First-principles data

CuIrRhSi (space group F-43m); r²SCAN; conventional cell volume (16 atoms): 201.2 Å³
Cu3Se2 (space group P4mm); GGA-PBE; unit cell volume: 85.66 Å³; number of atoms in the cell: 5
S3Se5Sn3V (space group P3m1); rev-vdW-DF2; volume of the conventional unit cell (Z = 1): 271.0 Å³
Ba3Br4O (space group Amm2); r²SCAN; cell volume V: 542.1 Å³; number of atoms in the cell: 16; volume per atom: 33.88 Å³
D022 Mn3Ga (space group I4/mmm); PET-OMat-S (machine-learned potential); conventional cell volume (Z = 2): 99.49 Å³
Na4RaP2 (space group R-3m); GGA-PBEsol; conventional cell volume (hexagonal axes): 539.4 Å³; number of formula units Z: 3
InN4Sc2Y (space group I4/mmm); PET-OMAD-S (machine-learned potential); unit-cell volume (16 atoms): 197.7 Å³; volume per atom: 12.36 Å³
Mg2CuAgSb2 (space group P-4m2); PET-OMAD-S (machine-learned potential); volume of the unit cell (6 atoms): 126.2 Å³
antifluorite Ca2Ge; GGA-PBE; unit-cell volume: 376.0 Å³; number of formula units Z: 4
WZ AlAs; r²SCAN; unit cell volume: 91.49 Å³; number of atoms in the cell: 4; volume per atom: 22.87 Å³
Ag2LaNbO9Ti2 (space group Fmmm); r²SCANh; unit-cell volume (Z = 8): 1409 Å³
CaNRh (space group P4_2/mmc); SevenNet-l3i5 (machine-learned potential); conventional cell volume: 96.61 Å³; number of atoms in the cell: 6
AlAuS2 (space group Pccm); r²SCAN+D3(BJ); volume of the unit cell (8 atoms): 176.2 Å³; volume per atom: 22.02 Å³
BaBr4Co (space group I4_1/amd); r²SCAN+U+rVV10; unit-cell volume: 879.6 Å³; number of atoms in the cell: 24; volume per atom: 36.65 Å³
Br6CaLaNa (space group P3); mBEEF; volume of the conventional unit cell (9 atoms): 260.0 Å³
AgGaHg2SSe3 (space group Cm); DFT-LDA; conventional cell volume (16 atoms): 400.8 Å³
As2Ga3S3SbZn3 (space group Cm); PET-OMat-S (machine-learned potential); volume of the unit cell (24 atoms): 555.8 Å³; volume per atom: 23.16 Å³
BiKO6Ti2 (space group Amm2); r²SCAN+rVV10; unit-cell volume: 243.2 Å³; number of formula units Z: 2
beta-N4Si3; GGA-PBEsol; unit cell volume (Z = 2): 147.5 Å³
CdO16Zn15 (space group Cm); B3LYP; cell volume: 800.6 Å³; number of formula units Z: 2
LiNPdSr2 (space group P4/mmm); r²SCAN; cell volume: 107.3 Å³; number of formula units Z: 1
GaPtZr (space group P6_3/mmc); r²SCAN+rVV10; cell volume V: 101.9 Å³; number of formula units Z: 2
AuLaO2 (space group P2/c); HSE; volume of the unit cell: 145.9 Å³; number of atoms in the cell: 8
Ni3Sb (space group Pm-3m); PET-OMat-S (machine-learned potential); volume of the conventional unit cell: 51.54 Å³; number of atoms in the cell: 4
CuFeTa2 (space group P4/mmm); r²SCAN-L; cell volume: 59.11 Å³; number of atoms in the cell: 4
Cl6ReV (space group P-31m); r²SCANh; conventional cell volume: 209.5 Å³; number of formula units Z: 1
Ga3KRb (space group I4/mmm); r²SCAN; conventional cell volume: 569.0 Å³; number of atoms in the cell: 20; volume per atom: 28.45 Å³
Co3PbN (space group Pm-3m); GGA-PBE (remark: doubtful); volume of the unit cell (Z = 1): 62.38 Å³; volume per atom: 12.48 Å³
Cs8Mg3Hg(SeO4)8·24H2O (space group P-1); r²SCAN; unit cell volume: 1555 Å³; number of atoms in the cell: 124
AgBiLi2 (space group F-43m); r²SCAN; conventional cell volume (Z = 4): 311.8 Å³; volume per atom: 19.49 Å³
O8Sc2V3 (space group P-1); r²SCAN+U; cell volume: 142.0 Å³; number of atoms in the cell: 13
BrCl3Cs2Yb (space group Immm); r²SCAN; cell volume V: 514.6 Å³; number of formula units Z: 2